Computed values

According to r2SCAN meta-GGA, SnPO3Cl3 (#2) has a unit-cell volume of 343.7 Å³ and a number of atoms in the cell of 16.

According to DFT-LDA, ordered Cd0.5Zn0.5SnO2 (#6) has a volume of the conventional unit cell (8 atoms) of 118.5 Å³.

According to DFT (PBEsol), RbCuVN2 (P-4m2) has a conventional cell volume of 78.82 Å³ and a number of atoms in the cell of 5.

According to r2SCAN+SOC, TaW (Pm-3m) has a volume of the unit cell (2 atoms) of 33.50 Å³.

According to MACE-MPA-0 (machine-learned potential), the Ru-Cu-Al compound RuCuAl4 (#166) has a conventional cell volume (hexagonal axes) of 300.5 Å³ and a number of atoms in the cell of 18.

At the DFT (PBE) level, TaNbN2 (tantalum niobium nitride) (#187) shows a unit cell volume of 43.50 Å³ and a number of formula units Z of 1.

At the DFT (PBEsol) level, the Th-Pt compound ThPt5 (#191) shows a unit cell volume (6 atoms) of 108.4 Å³.

According to DFT (PBEsol), BaHCl (#194) has a unit cell volume of 133.1 Å³, a number of formula units Z of 2 and a volume per atom of 22.18 Å³.

According to r2SCAN+U, K3La2CeO6 (C2/m) has a cell volume (24 atoms) of 441.6 Å³ and a volume per atom of 18.40 Å³.

At the r2SCAN meta-GGA level, the Hf-Ta-Nb compound HfTaNb14 (#65) shows a unit cell volume (Z = 2) of 583.7 Å³.

According to SevenNet-0 (machine-learned potential), BaSr4O5 (barium strontium oxide) (#12) has a unit cell volume of 370.6 Å³ and a number of formula units Z of 2.

According to r2SCAN+rVV10, SrGaSn (P63/mmc) has a unit cell volume of 335.3 Å³ and a number of formula units Z of 4.